First-principles data

Task: estimate the DFT (r2SCAN) result for Mg2Rh3Ge [Cmmm].
Answer: width of hyperbolic range 0.00 eV and mean interband ε2 from 800 to 2500 nm 26

Q: What does DFT (r2SCAN) give for CaPd2Al [P63/mmc]?
A: The width of hyperbolic range is 0.00 eV and the mean interband ε2 from 800 to 2500 nm is 19.

Q: What does r2SCAN+rVV10 give for orthorhombic Sn4Sb2TeSe [Fmm2]?
A: The width of hyperbolic range is 0.00 eV and the mean interband ε2 from 800 to 2500 nm is 46.

Task: estimate the DFT (r2SCAN) result for orthorhombic Au3Pd2La3 [Cmcm].
Answer: width of hyperbolic range 0.00 eV and mean interband ε2 from 800 to 2500 nm 39

Q: What does r2SCAN+rVV10 give for Sr6IrPd [C2/m]?
A: The width of hyperbolic range is 0.00 eV and the mean interband ε2 from 800 to 2500 nm is 27.

Q: What does DFT (r2SCAN) give for tetragonal PtRu2Hf3 [P4/mmm]?
A: The width of hyperbolic range is 0.00 eV and the mean interband ε2 from 800 to 2500 nm is 29.

Task: estimate the DFT (r2SCAN) result for orthorhombic Zn3Sr2Si [Fmmm].
Answer: width of hyperbolic range 0.00 eV and mean interband ε2 from 800 to 2500 nm 38

Task: estimate the DFT (r2SCAN) result for hexagonal SnNiMg14 [P-6m2].
Answer: width of hyperbolic range 0.00 eV and mean interband ε2 from 800 to 2500 nm 72

Task: estimate the r2SCAN+rVV10 result for hexagonal WY6Te2 [P-62m].
Answer: width of hyperbolic range 0.00 eV and mean interband ε2 from 800 to 2500 nm 31

Task: estimate the DFT (r2SCAN) result for hexagonal CuMg7 [P-6m2].
Answer: width of hyperbolic range 0.00 eV and mean interband ε2 from 800 to 2500 nm 63

Task: estimate the DFT (r2SCAN) result for Mg2Pd2Zn3 [C2/m].
Answer: width of hyperbolic range 0.00 eV and mean interband ε2 from 800 to 2500 nm 32

Q: What does DFT (r2SCAN) give for Ca3Pt [Pnma]?
A: The width of hyperbolic range is 0.00 eV and the mean interband ε2 from 800 to 2500 nm is 29.

Task: estimate the DFT (r2SCAN) result for Ni2Pd2Zn3 [R-3m].
Answer: width of hyperbolic range 0.00 eV and mean interband ε2 from 800 to 2500 nm 34

Task: estimate the DFT (r2SCAN) result for tetragonal ZnCu2Mg [P4/mmm].
Answer: width of hyperbolic range 0.00 eV and mean interband ε2 from 800 to 2500 nm 10

Task: estimate the DFT (r2SCAN) result for rhombohedral Sc8CS3 [R-3m].
Answer: width of hyperbolic range 0.00 eV and mean interband ε2 from 800 to 2500 nm 29

Q: What does DFT (r2SCAN) give for Mg2VRh3 [P4/mmm]?
A: The width of hyperbolic range is 0.00 eV and the mean interband ε2 from 800 to 2500 nm is 45.

Q: What does DFT (r2SCAN) give for orthorhombic Bi3Ir2Mg8 [Cmmm]?
A: The width of hyperbolic range is 0.00 eV and the mean interband ε2 from 800 to 2500 nm is 36.

Task: estimate the DFT (r2SCAN) result for Ca2Ag2Ga [C2/m].
Answer: width of hyperbolic range 0.00 eV and mean interband ε2 from 800 to 2500 nm 38

Q: What does DFT (r2SCAN) give for monoclinic Zn8Rh2Mg [C2/m]?
A: The width of hyperbolic range is 0.00 eV and the mean interband ε2 from 800 to 2500 nm is 45.

Q: What does DFT (r2SCAN) give for orthorhombic Sn3In4Mg [Immm]?
A: The width of hyperbolic range is 0.00 eV and the mean interband ε2 from 800 to 2500 nm is 75.

Task: estimate the DFT (r2SCAN) result for rhombohedral AlSrF6 [R-3m].
Answer: width of hyperbolic range 0.16 eV and mean interband ε2 from 800 to 2500 nm 2.9

Task: estimate the DFT (r2SCAN) result for BaAgAuGa2 [Imm2].
Answer: width of hyperbolic range 0.00 eV and mean interband ε2 from 800 to 2500 nm 30

Q: What does DFT (r2SCAN) give for tetragonal Pd2ZrHf2 [P4/mbm]?
A: The width of hyperbolic range is 0.00 eV and the mean interband ε2 from 800 to 2500 nm is 52.

Task: estimate the DFT (r2SCAN) result for orthorhombic AlPd2Sr2 [Fdd2].
Answer: width of hyperbolic range 0.00 eV and mean interband ε2 from 800 to 2500 nm 40

Task: estimate the DFT (r2SCAN) result for Ca2YAg3 [P4/mmm].
Answer: width of hyperbolic range 0.00 eV and mean interband ε2 from 800 to 2500 nm 25

Q: What does DFT (r2SCAN) give for hexagonal Au6Ba2Si3 [P-62m]?
A: The width of hyperbolic range is 0.00 eV and the mean interband ε2 from 800 to 2500 nm is 30.

Q: What does r2SCAN+rVV10 give for Bi3InTe4 [I4/mmm]?
A: The width of hyperbolic range is 0.00 eV and the mean interband ε2 from 800 to 2500 nm is 47.

Task: estimate the DFT (r2SCAN) result for tetragonal Al4InCu15 [P4/mmm].
Answer: width of hyperbolic range 0.00 eV and mean interband ε2 from 800 to 2500 nm 7.5

Q: What does DFT (r2SCAN) give for Pt4ZnAl3 [I4/mmm]?
A: The width of hyperbolic range is 0.00 eV and the mean interband ε2 from 800 to 2500 nm is 14.

Task: estimate the DFT (r2SCAN) result for rhombohedral ZnAu4Mg2Y [R-3m].
Answer: width of hyperbolic range 0.00 eV and mean interband ε2 from 800 to 2500 nm 42

Q: What does DFT (r2SCAN) give for orthorhombic AgY [Pnma]?
A: The width of hyperbolic range is 0.00 eV and the mean interband ε2 from 800 to 2500 nm is 39.

Q: What does DFT (r2SCAN) give for tetragonal SnPt4Ba2As3 [P-4m2]?
A: The width of hyperbolic range is 0.00 eV and the mean interband ε2 from 800 to 2500 nm is 28.